Calculated properties

r2SCAN run on LaCu₃Si₂ [#12] finished: electrons per atom (filled shells, Si 3p) = 3.3, band centre from the Fermi level (filled shells, Si 3p) = -3.18 eV
r2SCAN run on CaCu3Al2 [P6/mmm] finished: resistivity times mean free path along worst axis = 14.6 ×10⁻¹⁶ Ω m²
HSE06 + SOC run on C [#166] finished: undoped Seebeck coefficient (a, 300 K) = -5 μV/K, undoped Seebeck coefficient (a, 600 K) = -4 μV/K, undoped Seebeck coefficient (a, 900 K) = -3 μV/K, undoped Seebeck coefficient (c, 300 K) = 7 μV/K, undoped Seebeck coefficient (c, 600 K) = 15 μV/K, undoped Seebeck coefficient (c, 900 K) = 22 μV/K
r2SCAN run on GaRuO4 [P21/c], at 600 K finished: lattice thermal conductivity = 7.8 W/(m K), isotopically pure lattice thermal conductivity = 7.8 W/(m K), lattice thermal conductivity in 100 nm grains = 5.9 W/(m K), lattice thermal diffusivity = 2.1 mm²/s, isochoric heat capacity = 3.68 MJ/(m³ K), heat capacity weighted anharmonic linewidth percent of frequency = 3.7
r2SCAN run on Nd₃TaO₇ [#20] finished: highest polar longitudinal frequency = 843 cm-1
r2SCAN run on WCu5 [Amm2], -4.5% biaxial strain in the (100) plane finished: lattice constant a = 4.412 Å, lattice constant b = 2.406 Å, lattice constant c = 13.25 Å, density = 11.84 g/cm³, mean distance to the nearest neighbour = 2.404 Å, shortest distance from W to its first shell of neighbours = 2.406 Å
r2SCAN run on CsK₂RbAu₂P₂ [#6], under biaxial strain of +2% in the (001) plane (remark: without LO-TO splitting) finished: highest zone-center phonon = 303 cm-1
HSE06 + SOC run on TlSbP2S6 [P21], holes finished: highest power factor over relaxation time (300 K) = 15 ×10¹⁰ W/(m K² s), highest power factor over relaxation time (600 K) = 23 ×10¹⁰ W/(m K² s), highest power factor over relaxation time (900 K) = 24 ×10¹⁰ W/(m K² s)